Calculated properties

| Formula | Space group | Theory | Result |
|---|---|---|---|
| MgHfZn17 | R3m | r2SCAN | size of the Hf NMR quadrupolar coupling C$_Q$ 387 MHz; highest nuclear quadrupole resonance frequency of hafnium 83.0 MHz |
| tetragonal TaNbCrMn | P4mm | r2SCAN | size of the Nb NMR quadrupolar coupling C$_Q$ 2.47 MHz; highest nuclear quadrupole resonance frequency of niobium 0.411 MHz; principal component of the electric field gradient at the chromium site 1.17 ×10²¹ V/m²; EFG asymmetry (Cr) 0.00; size of the Cr NMR quadrupolar coupling C$_Q$ 4.24 MHz; highest nuclear quadrupole resonance frequency of chromium 2.12 MHz |
| rhombohedral Li$_8$HfO$_6$ | R$\bar{3}$ | r2SCAN | size of the O NMR quadrupolar coupling C$_Q$ 0.622 MHz; highest nuclear quadrupole resonance frequency of oxygen 0.174 MHz |
| orthorhombic SrLaAuTeSe$_2$ | Cmcm | r2SCAN+rVV10 | size of the La NMR quadrupolar coupling C$_Q$ 18.8 MHz; highest nuclear quadrupole resonance frequency of lanthanum 4.00 MHz; principal component of the electric field gradient at the tellurium site -23.8 ×10²¹ V/m²; EFG asymmetry (Te) 0.17; principal component of the electric field gradient at the selenium site 20.5 ×10²¹ V/m²; EFG asymmetry (Se) 0.07 |